Computed values

## Li2PtN [P6/mmm, #191]
r²SCAN+rVV10 results
volume of the conventional unit cell (4 atoms): 48.12 Å³

## AlBPSb [P3m1, #156]
SevenNet-l3i5 (machine-learned potential) results
volume of the conventional unit cell: 78.48 Å³
number of formula units Z: 1
volume per atom: 19.62 Å³

## KHgH3 [Pm-3m, #221]
DFT-r2SCAN results
volume of the conventional unit cell (Z = 1): 67.62 Å³

## MgGa2Se3Te [P1]
rMS-RPBEl results
volume of the conventional unit cell: 199.6 Å³
number of formula units Z: 1
volume per atom: 28.52 Å³